Calculated properties

Task: estimate the HSE06 with spin–orbit coupling result for CrP2 (C2/m).
Answer: S (undoped, highest-σ direction, 300 K) 22 μV K⁻¹, S (undoped, highest-σ direction, 600 K) 36 μV K⁻¹, S (undoped, highest-σ direction, 900 K) 41 μV K⁻¹, intrinsic Seebeck coefficient along the second most conductive axis at 300 K 16 μV K⁻¹, intrinsic Seebeck coefficient along the second most conductive axis at 600 K 25 μV K⁻¹ and intrinsic Seebeck coefficient along the second most conductive axis at 900 K 28 μV K⁻¹

Task: estimate the r2SCAN with spin–orbit coupling result for Ge1 In2 Se1 (I-42d, no. 122) (remark: The undoped crystal's own electrons and holes change the coefficient by 10 μV/K or more up to 10¹⁸ per cm³ at 300 K, up to 10¹⁹ at 600 K and up to 10²⁰ at 900 K, and the second set's often at heavier doping and lower temperature too. Those values, of which some even have their sign reversed, hang on the gap, and on giving electrons and holes the same relaxation time. r2SCAN usually makes a gap too narrow. HSE06 gives these bands a gap of 0.43 eV).
Answer: intrinsic S at 300 K -200 μV K⁻¹, intrinsic S at 600 K -110 μV K⁻¹ and intrinsic S at 900 K -88 μV K⁻¹

Task: estimate the r2SCAN with spin–orbit coupling result for defect chalcopyrite cadmium gallium telluride (I-4, no. 82).
Answer: a-axis Seebeck coefficient α_a (undoped, T = 900 K) -263 μV K⁻¹ and Seebeck coefficient along c at zero doping and T = 900 K -140 μV K⁻¹

Q: What does r2SCAN with spin–orbit coupling give for As1 Ca2 N1 Zn1 (P21/m, no. 11) (remark: The undoped crystal's own electrons and holes change the coefficient by 10 μV/K or more up to 10¹⁸ per cm³ at 900 K, and the second set's often at heavier doping and lower temperature too. Those values hang on the gap, and on giving electrons and holes the same relaxation time. r2SCAN usually makes a gap too narrow. HSE06 gives these bands a gap of 1.45 eV)?
A: The S (undoped, highest-σ direction, 600 K) is 692 μV K⁻¹, the S (undoped, highest-σ direction, 900 K) is 491 μV K⁻¹, the intrinsic Seebeck coefficient along the second most conductive axis at 600 K is -134 μV K⁻¹, the intrinsic Seebeck coefficient along the second most conductive axis at 900 K is -93 μV K⁻¹, the thermoelectric power of the undoped crystal along its least conducting principal axis at 600 K is -148 μV K⁻¹ and the thermoelectric power of the undoped crystal along its least conducting principal axis at 900 K is -162 μV K⁻¹.

Q: What does r2SCAN with spin–orbit coupling give for L12 Pt3Pb (Pm-3m) (remark: The undoped crystal's own electrons and holes change the coefficient by 10 μV/K or more up to 10²¹ per cm³ at 300 K, up to 10²¹ at 600 K and up to 10²¹ at 900 K, and the second set's often at heavier doping and lower temperature too. Those values hang on the overlap, and on giving electrons and holes the same relaxation time. HSE06 gives these bands no gap)?
A: The intrinsic S at 300 K is 28 μV K⁻¹, the intrinsic S at 600 K is 25 μV K⁻¹ and the intrinsic S at 900 K is 13 μV K⁻¹.

Task: estimate the r2SCAN with spin–orbit coupling result for beta-V2O5 (P21/m).
Answer: S (undoped, highest-σ direction, 900 K) -735 μV K⁻¹, intrinsic Seebeck coefficient along the second most conductive axis at 900 K -823 μV K⁻¹ and thermoelectric power of the undoped crystal along its least conducting principal axis at 900 K 1000 μV K⁻¹

Task: estimate the HSE06 with spin–orbit coupling result for Cd1 Se1 Te1 Zn1 (R3m, no. 160).
Answer: a-axis Seebeck coefficient α_a (undoped, T = 900 K) -362 μV K⁻¹ and Seebeck coefficient along c at zero doping and T = 900 K -713 μV K⁻¹

Q: What does r2SCAN with spin–orbit coupling give for calcium monophosphide (P-62m, no. 189) (remark: The undoped crystal's own electrons and holes change the coefficient by 10 μV/K or more up to 10¹⁸ per cm³ at 600 K and up to 10¹⁹ at 900 K, and the second set's often at heavier doping and lower temperature too. Those values, of which some even have their sign reversed, hang on the gap, and on giving electrons and holes the same relaxation time. r2SCAN usually makes a gap too narrow. HSE06 gives these bands a gap of 0.97 eV)?
A: The intrinsic S at 300 K is -290 μV K⁻¹, the intrinsic S at 600 K is -175 μV K⁻¹ and the intrinsic S at 900 K is -130 μV K⁻¹.

Q: What does HSE06 with spin–orbit coupling give for orthorhombic germanium selenide?
A: The intrinsic S at 900 K is -418 μV K⁻¹.

Q: What does r2SCAN with spin–orbit coupling give for In2Ga3As3S3 (Pmm2)?
A: The a-axis Seebeck coefficient α_a (undoped, T = 900 K) is -359 μV K⁻¹, the Seebeck coefficient along b at zero doping and T = 900 K is -749 μV K⁻¹ and the Seebeck coefficient along c at zero doping and T = 900 K is -676 μV K⁻¹.

Q: What does r2SCAN with spin–orbit coupling give for Au1 Ba1 La1 Te3 (Cmcm, no. 63) (remark: The undoped crystal's own electrons and holes change the coefficient by 10 μV/K or more up to 10¹⁸ per cm³ at 900 K, and the second set's often at heavier doping and lower temperature too. Those values hang on the gap, and on giving electrons and holes the same relaxation time. r2SCAN usually makes a gap too narrow. HSE06 gives these bands a gap of 1.17 eV)?
A: The intrinsic S at 600 K is 122 μV K⁻¹ and the intrinsic S at 900 K is 37 μV K⁻¹.

Task: estimate the HSE06 with spin–orbit coupling result for As5 I1 Te7 (Cm, no. 8).
Answer: S (undoped, highest-σ direction, 300 K) -546 μV K⁻¹, S (undoped, highest-σ direction, 600 K) -358 μV K⁻¹, S (undoped, highest-σ direction, 900 K) -267 μV K⁻¹, intrinsic Seebeck coefficient along the second most conductive axis at 300 K -454 μV K⁻¹, intrinsic Seebeck coefficient along the second most conductive axis at 600 K -172 μV K⁻¹ and intrinsic Seebeck coefficient along the second most conductive axis at 900 K -107 μV K⁻¹

Q: What does r2SCAN with spin–orbit coupling give for CuPtPS2 (Cmc21) (remark: The undoped crystal's own electrons and holes change the coefficient by 10 μV/K or more up to 10¹⁹ per cm³ at 300 K, up to 10¹⁹ at 600 K and up to 10²⁰ at 900 K, and the second set's often at heavier doping and lower temperature too. Those values, of which some even have their sign reversed, hang on the gap, and on giving electrons and holes the same relaxation time. r2SCAN usually makes a gap too narrow. HSE06 gives these bands a gap of 0.71 eV)?
A: The intrinsic S at 300 K is -51 μV K⁻¹, the intrinsic S at 600 K is -25 μV K⁻¹ and the intrinsic S at 900 K is -25 μV K⁻¹.

Task: estimate the r2SCAN with spin–orbit coupling result for Ge1 Ni1 Zr1 (Pnma, no. 62) (remark: The undoped crystal's own electrons and holes change the coefficient by 10 μV/K or more up to 10²¹ per cm³ at 300 K, up to 10²¹ at 600 K and up to 10²¹ at 900 K, and the second set's often at heavier doping and lower temperature too. Those values, of which some even have their sign reversed, hang on the overlap, and on giving electrons and holes the same relaxation time. HSE06 gives these bands no gap).
Answer: Seebeck coefficient along c at zero doping and T = 300 K -86 μV K⁻¹, Seebeck coefficient along c at zero doping and T = 600 K -116 μV K⁻¹ and Seebeck coefficient along c at zero doping and T = 900 K -112 μV K⁻¹

Task: estimate the r2SCAN with spin–orbit coupling result for Hg3CdSe4 (Pmn21) (remark: The undoped crystal's own electrons and holes change the coefficient by 10 μV/K or more up to 10¹⁹ per cm³ at 300 K, up to 10²⁰ at 600 K and up to 10²⁰ at 900 K, and the second set's often at heavier doping and lower temperature too. Those values, of which some even have their sign reversed, hang on the gap, and on giving electrons and holes the same relaxation time. r2SCAN can close a real gap. HSE06 gives these bands a gap of 0.21 eV).
Answer: a-axis Seebeck coefficient α_a (undoped, T = 300 K) -76 μV K⁻¹, a-axis Seebeck coefficient α_a (undoped, T = 600 K) -72 μV K⁻¹, a-axis Seebeck coefficient α_a (undoped, T = 900 K) -69 μV K⁻¹, Seebeck coefficient along b at zero doping and T = 300 K -77 μV K⁻¹, Seebeck coefficient along b at zero doping and T = 600 K -72 μV K⁻¹ and Seebeck coefficient along b at zero doping and T = 900 K -68 μV K⁻¹

Task: estimate the r2SCAN with spin–orbit coupling result for Fe1 Nb2 Pt1 Sn2 (I-42d, no. 122) (remark: The undoped crystal's own electrons and holes change the coefficient by 10 μV/K or more up to 10¹⁸ per cm³ at 600 K and up to 10¹⁹ at 900 K, and the second set's often at heavier doping and lower temperature too. Those values, of which some even have their sign reversed, hang on the gap, and on giving electrons and holes the same relaxation time. HSE06 gives these bands a gap of 1.08 eV).
Answer: a-axis Seebeck coefficient α_a (undoped, T = 600 K) -295 μV K⁻¹, a-axis Seebeck coefficient α_a (undoped, T = 900 K) -168 μV K⁻¹, Seebeck coefficient along c at zero doping and T = 600 K -646 μV K⁻¹ and Seebeck coefficient along c at zero doping and T = 900 K -434 μV K⁻¹

Task: estimate the HSE06 with spin–orbit coupling result for N1 Nb1 O3 Sr2 (Cmcm, no. 63).
Answer: a-axis Seebeck coefficient α_a (undoped, T = 900 K) -196 μV K⁻¹, Seebeck coefficient along b at zero doping and T = 900 K -431 μV K⁻¹ and Seebeck coefficient along c at zero doping and T = 900 K -156 μV K⁻¹

Q: What does r2SCAN with spin–orbit coupling give for Au2 P3 (C2/m, no. 12) (remark: The undoped crystal's own electrons and holes change the coefficient by 10 μV/K or more up to 10²⁰ per cm³ at 300 K, up to 10²⁰ at 600 K and up to 10²⁰ at 900 K, and the second set's often at heavier doping and lower temperature too. Those values hang on the overlap, and on giving electrons and holes the same relaxation time. r2SCAN can close a real gap. HSE06 gives these bands no gap)?
A: The thermoelectric power of the undoped crystal along its least conducting principal axis at 300 K is 3 μV K⁻¹, the thermoelectric power of the undoped crystal along its least conducting principal axis at 600 K is -21 μV K⁻¹ and the thermoelectric power of the undoped crystal along its least conducting principal axis at 900 K is -56 μV K⁻¹.

Q: What does HSE06 with spin–orbit coupling give for Ge1 Sc4 Te4 (C2/m, no. 12)?
A: The thermoelectric power of the undoped crystal along its least conducting principal axis at 300 K is -14 μV K⁻¹, the thermoelectric power of the undoped crystal along its least conducting principal axis at 600 K is -18 μV K⁻¹ and the thermoelectric power of the undoped crystal along its least conducting principal axis at 900 K is -16 μV K⁻¹.

Task: estimate the HSE06 with spin–orbit coupling result for P1 Ru1 Se1 (P21/c, no. 14).
Answer: intrinsic S at 600 K 233 μV K⁻¹ and intrinsic S at 900 K 161 μV K⁻¹

Task: estimate the r2SCAN with spin–orbit coupling result for Ba1 Mo1 N2 O1 (C2221, no. 20) (remark: The undoped crystal's own electrons and holes change the coefficient by 10 μV/K or more up to 10¹⁸ per cm³ at 900 K, and the second set's often at heavier doping and lower temperature too. Those values hang on the gap, and on giving electrons and holes the same relaxation time. r2SCAN usually makes a gap too narrow. HSE06 gives these bands a gap of 1.85 eV).
Answer: intrinsic S at 600 K -607 μV K⁻¹ and intrinsic S at 900 K -453 μV K⁻¹

Task: estimate the HSE06 with spin–orbit coupling result for Ag1 F5 Pt1 (C2/c, no. 15).
Answer: S (undoped, highest-σ direction, 900 K) -1101 μV K⁻¹, intrinsic Seebeck coefficient along the second most conductive axis at 900 K 854 μV K⁻¹ and thermoelectric power of the undoped crystal along its least conducting principal axis at 900 K 320 μV K⁻¹

Task: estimate the HSE06 with spin–orbit coupling result for As2Se2S (C2/m).
Answer: S (undoped, highest-σ direction, 600 K) -498 μV K⁻¹, S (undoped, highest-σ direction, 900 K) -400 μV K⁻¹, intrinsic Seebeck coefficient along the second most conductive axis at 600 K -633 μV K⁻¹, intrinsic Seebeck coefficient along the second most conductive axis at 900 K -416 μV K⁻¹, thermoelectric power of the undoped crystal along its least conducting principal axis at 600 K 230 μV K⁻¹ and thermoelectric power of the undoped crystal along its least conducting principal axis at 900 K 118 μV K⁻¹

Task: estimate the r2SCAN with spin–orbit coupling result for As1 Nd1 Pd1 (P63/mmc, no. 194) (remark: The undoped crystal's own electrons and holes change the coefficient by 10 μV/K or more up to 10²⁰ per cm³ at 300 K, up to 10²¹ at 600 K and up to 10²¹ at 900 K, and the second set's often at heavier doping and lower temperature too. Those values, of which some even have their sign reversed, hang on the overlap, and on giving electrons and holes the same relaxation time. r2SCAN can close a real gap. In the DFT code and without spin-orbit coupling, HSE06 gives these bands no gap).
Answer: intrinsic S at 300 K -8 μV K⁻¹, intrinsic S at 600 K -13 μV K⁻¹ and intrinsic S at 900 K -15 μV K⁻¹